| Crystal | Case | Functional | Remark | Result |
|---|---|---|---|---|
| orthorhombic arsenic anhydride | O self-interstitial | r2SCAN with HSE06 band edges | further charges may be stable | ZPL for capture of a valence-band hole (initial charge state -1) 3.00 eV; lattice relaxation energy for hole capture by the -1 charge state 2.65 eV |
| cubic ZnTe(110)/tetragonal InGaAs$_{2}$(100) [zincblende (110)], lattice match 3 | - | r2SCAN+rVV10 with dielectric-dependent hybrid r2SCAN band edges | this method missed its lab check | hole barrier from ZnTe into InGaAs$_{2}$ -0.37 eV; electron barrier from InGaAs$_{2}$ into ZnTe 1.34 eV |